First-principles data

Formula & Symmetry & System & Theory & Remark & Result \\
\hline
ZrTi2N3 & P-3m1 & - & GAM & - & density of states within about 0.4 eV of the Fermi level 0.411 states/eV per atom \\
Pd$_2$PtTeS$_5$ & Cm & - & r2SCAN+D3(BJ) & - & density of states within about 0.4 eV of the Fermi level 0.242 states/eV per atom; highest zone-centre vibration of the computed cell 350.6 cm⁻¹; energy of mixing from Pt3TeS5 and Pd3TeS5 in the Cm structure -11.88 meV/atom \\
ZrNiB$_4$ & Cmmm & - & r2SCAN+rVV10 & - & density of states within about 0.4 eV of the Fermi level 0.289 states/eV per atom \\
Ga$_2$Al$_4$N$_5$P & P3m1 & +2.25% biaxial strain in the (11-20) plane, other dimensions held & r2SCAN+rVV10 & - & density of states within about 0.4 eV of the Fermi level 0.047 states/eV per atom; energy relative to the unstrained cell 15.23 meV/atom; mean in-plane stress, positive in tension 8.678 GPa \\
HfTaC$_2$ & R$\bar{3}$m & $\mathrm{Nb_{Ta}}$ center, 1 in 7 & PBEsol & - & density of states within about 0.4 eV of the Fermi level 0.273 states/eV per atom \\
MgCr3Fe2O8 & R3m & neutral Fe vacancy (6-fold site), 28-atom cell & LDA & - & density of states within about 0.4 eV of the Fermi level 0.489 states/eV per atom; spin polarisation near the Fermi level 43.15 %; net spin moment of the cell 11.62 μB; largest spin moment on one atom 3.746 μB \\
Cu$_5$As$_2$O$_{10}$ & P$\bar{1}$ & neutral $\mathrm{Cu_{As}}$ center, 34-atom cell & PBEsol & doubtful: the moment doesn't fit the electron count, so bands are partly filled on this k-mesh & density of states within about 0.4 eV of the Fermi level 0.521 states/eV per atom; spin polarisation near the Fermi level -5.77 %; net spin moment of the cell 1.473 μB; largest spin moment on one atom 0.450 μB \\
HfRhAs & Pnma & neutral $\mathrm{B_{i}}$ center, 24-atom cell & r2SCAN & - & density of states within about 0.4 eV of the Fermi level 0.346 states/eV per atom \\
PtNi$_3$ & I4/mmm & spins alternating (100) planes & PBEsol+SOC & - & density of states within about 0.4 eV of the Fermi level 2.017 states/eV per atom; largest spin moment on one atom 0.020 μB \\
Ta$_6$MoC$_7$ & C2/m & - & HSE12+SOC & - & density of states within about 0.4 eV of the Fermi level 0.252 states/eV per atom \\
Sc6Bi2SbTe3 & C2/m & -4.5% biaxial strain in the (001) plane & LDA & - & density of states within about 0.4 eV of the Fermi level 0.536 states/eV per atom \\
Sc$_2$SeO & R$\bar{3}$m & - & r2SCAN & - & density of states within about 0.4 eV of the Fermi level 0.298 states/eV per atom; highest zone-centre vibration of the computed cell 362.7 cm⁻¹ \\
Ga2Al3O8 & C2/m & - & optPBE-vdW & - & density of states within about 0.4 eV of the Fermi level 0.406 states/eV per atom \\
ReMo$_2$NbS$_8$ & No. 25 & substitutional selenium impurity at the sulfur site ($\mathrm{Se_{S}}$) (next to 1 Mo and 2 Re), sublattice concentration 1/16 & HSE06+D3(BJ) & doubtful: the cells may differ in a second way, such as a distortion that only some of them made, so their differences needn't come from the stated change & density of states within about 0.4 eV of the Fermi level 0.228 states/eV per atom \\
Ca$_2$Ag$_2$Al$_5$Ga & Amm2 & - & v2-sregTM & - & density of states within about 0.4 eV of the Fermi level 0.344 states/eV per atom \\
Ti$_8$CN$_3$ & P$\bar{4}$m2 & - & PBEsol & - & density of states within about 0.4 eV of the Fermi level 0.527 states/eV per atom \\